Calculated properties

compound; symmetry; functional; remark; heat of formation [eV atom⁻¹]
BaCoIn6; #123; r2SCAN; -; -0.26
YNbN2; #194; LDA; doubtful: it includes the strain energy of another functional's geometry; -2.10
NbV4Fe5; #123; r2SCAN; -; -0.03
TlNpH2F8; P-1; r2SCAN+rVV10; -; -2.69
YbIr2Ge2; P4/nmm; r2SCAN; -; -0.75
C4H6N10; #14; r2SCAN+rVV10; -; 0.00
Hf3RuCu2; #123; r2SCAN; -; -0.34
HfTeSe; #11; r2SCAN+rVV10; -; -1.25
BeCu2SiSe4; Amm2; PET-MAD-S 1.6 (machine-learned potential); -; -0.45
ZrRh6Au2; #71; r2SCAN; -; -0.23
ScSI; #59; r2SCAN+rVV10; -; -1.88
PtAlSi; #216; r2SCAN; -; -0.80